DFT results

Li4Co3Fe(PO4)4 (Pm), temperature: 300, mass of: Li, mass: 1.0; Boltzmann equation in PET-OMat, on a structure that the potential relaxed and DFT didn't, with Li's mass set to 1 (remark: without scattering by spins); MLIP-BTE ⟨κl⟩ at 300 K with one element assigned a different mass: 3.20 W/mK; lattice thermal conductivity along the most conductive direction at 300 K from the Boltzmann transport equation (machine-learned potential, atomic mass of one element changed): 3.83 W/mK; phonon thermal conductivity κph in the lowest-κ direction at 300 K, from the Boltzmann equation with an ML potential and a modified mass for one element: 2.42 W/mK; lattice thermal conductivity anisotropy ratio κ_max/κ_min at 300 K (BTE, machine-learned potential, one element's mass changed): 1.58; average isotopically pure lattice thermal conductivity at 300 K (BTE, machine-learning potential, atomic mass of one element changed): 3.21 W/mK; a-axis lattice thermal conductivity at 300 K (BTE, machine-learned potential, atomic mass of one element modified): 3.36 W/mK